DFT results

With GW (G0W0 from PBE), we obtain for ordered Ge$_{0.5}$Si$_{0.5}$O$_{2}$ in Cmmm a theoretical electronic band gap of 5.64 eV.

With r²SCAN, we obtain for Na7Fe3O8 in C2 a theoretical electronic band gap of 1.88 eV.